Computed values

Calculations on Cd$_{3}$SeTe$_{2}$ (space group #164) with PET-MAD-S 1.6 (machine-learned potential) yield a unit cell volume of 316.6 Å³ and a number of formula units Z of 2. Calculations on AlPd$_{7}$ (space group #225) with DFT-PBEsol yield a cell volume (Z = 4) of 460.9 Å³. With MACE-MPA-0 (machine-learned potential), we obtain for BiNi$_{6}$Cr (space group #123) a volume of the unit cell (Z = 1) of 100.7 Å³. Calculations on Rh$_{2}$LaSiP (space group #107) with DFT-r2SCAN yield a cell volume V (10 atoms) of 169.9 Å³. Calculations on Hf2Ti2CN3 (space group P-3m1) with SevenNet-0 (machine-learned potential) yield a unit-cell volume (8 atoms) of 87.80 Å³. Calculations on Al$_{3}$PAsSb (space group #44) with PET-OMat-S (machine-learned potential) yield a volume of the conventional unit cell of 295.6 Å³ and a number of atoms in the cell of 12. With DFT-PBEsol, we obtain for Ga$_{5}$YN$_{6}$ (space group #164) a cell volume of 122.7 Å³ and a number of formula units Z of 1. With DFT-r2SCAN, we obtain for LiBrF$_{4}$ (space group #82) a volume of the unit cell of 181.1 Å³ and a number of atoms in the cell of 12. With r²SCAN+rVV10, we obtain for Tl$_{2}$O$_{2}$BrCl (space group #25) a volume of the unit cell of 131.5 Å³ and a number of formula units Z of 1. Calculations on FeLuSi (space group #63) with PET-OMat-S (machine-learned potential) yield a conventional cell volume of 194.9 Å³, a number of formula units Z of 4 and a volume per atom of 16.24 Å³. Calculations on ZrGeO$_{4}$ (space group #4) with SevenNet-l3i5 (machine-learned potential) (remark: doubtful) yield a unit cell volume of 134.9 Å³ and a number of atoms in the cell of 12. Calculations on PdBaTe (space group #109) with N12 yield a cell volume V (Z = 4) of 343.2 Å³. With r²SCAN+rVV10, we obtain for ordered HgTe$_{0.5}$S$_{0.5}$ (space group #160) a unit-cell volume (hexagonal axes, 12 atoms) of 360.6 Å³ and a volume per atom of 30.05 Å³. With rigid-ion Morse (force field), we obtain for SnSrO$_{3}$ (space group #167) a conventional cell volume (hexagonal axes, 30 atoms) of 401.6 Å³ and a volume per atom of 13.39 Å³. With DFT-PBEsol, we obtain for Ga$_{2}$Co$_{3}$Ni$_{3}$ (space group #47) a volume of the unit cell (8 atoms) of 88.33 Å³. Calculations on Ni$_{3}$Cu$_{2}$Ag$_{4}$ (space group #8) with DFT-PBEsol yield a cell volume (18 atoms) of 240.6 Å³ and a volume per atom of 13.37 Å³. With DFT-PBEsol, we obtain for half-Heusler FeVSb a cell volume V (Z = 4) of 187.2 Å³. With MACE-MPA-0 (machine-learned potential), we obtain for PNO (space group #9) a cell volume V (Z = 4) of 159.1 Å³. With DFT-r2SCAN, we obtain for MoK$_{4}$O$_{4}$ (space group #2) a conventional cell volume (Z = 2) of 347.2 Å³. Calculations on Ti$_{4}$CaSr$_{3}$O$_{12}$ (space group #6) with DFT-r2SCAN yield a unit cell volume of 235.8 Å³, a number of formula units Z of 1 and a volume per atom of 11.79 Å³. With SCAN+rVV10, we obtain for NbWS$_{2}$Se$_{2}$ (space group #160) a unit cell volume (hexagonal axes) of 359.6 Å³ and a number of atoms in the cell of 18. With DFT-PBE, we obtain for SnHfS$_{3}$O (space group #8) a volume of the unit cell of 517.1 Å³ and a number of formula units Z of 4. Calculations on Al$_{3}$Ru$_{4}$Mo (space group #47) with DFT-PBEsol (remark: doubtful: it relaxed to a cell whose proportions differ from the given one's by over 8%) yield a cell volume V of 108.1 Å³ and a number of atoms in the cell of 8. Calculations on WV$_{2}$O$_{8}$ (space group #19) with r²SCAN+U yield a cell volume (Z = 4) of 635.8 Å³ and a volume per atom of 14.45 Å³.